DFT results

Crystal & Space group & System & Functional & Remark & Result \\
\hline
GaIn8Ag2 & C2/m & - & r2SCAN meta-GGA & - & 4s-projected electron count per Ga site in the occupied bands 1.2; occupied Ga 4s band center relative to the Fermi level -6.14 eV; 4p-projected electron count per Ga site in the occupied bands 2.2; occupied Ga 4p band center relative to the Fermi level -3.63 eV \\
P-3m1 Ag2F(01-11) on Fm-3m NiSi2(111) & - & - & r2SCAN+rVV10 & - & work of separation W_sep 1.76 J m-2; minimum atom–atom distance between film and substrate 1.66 Å; contact potential difference 0.08 eV \\
CrMgB4 & I-4m2 & - & r2SCAN meta-GGA & - & bare plasma frequency ωpl 3.54 eV; Fermi-surface rms average of vF 4.34 ×10⁵ m/s; resistivity–mean free path product (ρλ) 18.0 ×10⁻¹⁶ Ω m²; minimum unscreened plasma frequency 1.45 eV; maximum plasma energy ħω_p 4.21 eV; ρ0λ along the best axis 12.9 ×10⁻¹⁶ Ω m² \\
Te2O5 & P21 & - & r2SCAN meta-GGA & - & bulk modulus 52 GPa \\
Cu2ZnSiSeS3 & Cm & holes & r2SCAN+SOC & - & maximum S²σ/τ at 300 K for abs(S) ≥ 100 μV/K 19 ×10¹⁰ W/(m K² s) \\
MgMoO4·H2O & P-1 & holes in the valence band & r2SCAN+SOC & The holes are so heavy that they may hop rather than move in bands, which the calculation assumes & maximum S²σ/τ at 300 K 9.5 ×10¹⁰ W/(m K² s); maximum S²σ/τ at 600 K 11 ×10¹⁰ W/(m K² s); maximum S²σ/τ at 900 K 11 ×10¹⁰ W/(m K² s) \\
Zn12AgPd3 & P4/mmm & - & r2SCAN meta-GGA & - & mean Bader effective charge QB of Pd -0.65 e; mean Bader effective charge QB of Ag -0.37 e; mean Bader effective charge QB of Zn 0.19 e \\
HfZrPd4 & F-43m & - & MACE-MPA-0 (machine-learned potential) & - & volume 17 Å³ per atom \\